{"compound": "Cd₃Hg₂S₃Se₂", "space_group": "R3m, rhombohedral", "method": "HLE17", "theoretical E_g (direct) [eV]": 0.792}
{"compound": "LaNi₂Zn₃", "space_group": "P6/mmm, hexagonal", "method": "DFT-r2SCAN", "interband part of Im ε(ω) at a photon energy of 3 eV": 9.9, "interband part of Im ε(ω) at a photon energy of 5 eV": 5.8}
{"compound": "romarchite (stannous oxide)", "system": "In atom occupying a Sn lattice site complexed with an In atom occupying a Sn lattice site", "method": "DFT-r2SCAN", "acceptor ionization energy (0/-) [eV]": 0.22, "(-/2-) thermodynamic transition level above the valence band edge [eV]": 0.38}
{"compound": "Sr₂B₅O₉(OH)·H₂O", "space_group": "P1, triclinic", "system": "O vacancy, site 1a at 0.44 0.85 0.92", "method": "DD-RSH-CAM", "remark": "further charges may be stable", "(2+/0) thermodynamic transition level above the valence band edge [eV]": 5.86, "(2+/0) thermodynamic transition level below the conduction band edge [eV]": 3.67}
{"compound": "Co2Ni5Pt2", "space_group": "C2/m", "method": "DFT-r2SCAN", "net magnetic moment μ [μB per atom]": 0.94}
{"compound": "Pb₅Cd₃S₈", "space_group": "R3̄m, rhombohedral", "method": "r²SCAN+rVV10", "density [g/cm^3]": 7.11, "ΔE vs. competing phases [meV/atom]": 43, "energy of cohesion [eV atom⁻¹]": 3.43}
{"compound": "Sr2Ir4GeSb3", "space_group": "P-4m2", "system": "193Ir Mössbauer spectrum", "method": "DFT-r2SCAN", "mean isomer shift δ with respect to metallic iridium [mm/s]": -0.51}
{"compound": "Mn₃O₂F₄", "space_group": "P1̄, triclinic", "method": "r²SCAN+U", "Curie temperature [K]": 149, "mean-field estimate of the ordering temperature [K]": 335, "paramagnetic Curie–Weiss temperature [K]": 322, "magnon bandwidth [meV]": 78, "magnon stiffness constant D [meV Å²]": 21, "magnetic exchange stiffness (A_ex) [pJ/m]": 1.0}
{"compound": "Y4Pt3Si", "space_group": "Pmm2", "method": "DFT-r2SCAN", "lightness in the CIE L*a*b* color space": 75, "CIELAB red-green coordinate a*": 1, "colour coordinate b*": 1, "C*_ab": 2}
{"compound": "ScNiZn₄", "space_group": "Pmma, orthorhombic", "method": "DFT-r2SCAN", "unscreened intraband plasma energy [eV]": 4.34, "minimum unscreened plasma energy over polarizations [eV]": 3.21, "lowest-energy plasmon [eV]": 13.33, "plasmonic quality factor −ε_1/ε_2 at 633 nm": 0.27, "percentage of solar radiation absorbed by an opaque slab [%]": 36, "visible light transmittance of a 10 nm film [%]": 25}
{"compound": "SrAgSi₃", "space_group": "I4mm, tetragonal", "method": "DFT-r2SCAN", "lightness in the CIE L*a*b* color space": 78, "CIELAB red-green coordinate a*": 0.00, "colour coordinate b*": -2, "C*_ab": 2}
{"compound": "SrPbCdO₂Br₂", "space_group": "Cm, monoclinic", "method": "DFT-r2SCAN", "nearest-neighbour Cd–O distance [Å]": 2.09, "nearest-neighbour Pb–O distance [Å]": 2.27, "nearest-neighbour Sr–O distance [Å]": 2.43, "nearest-neighbour Cd–Br distance [Å]": 2.95}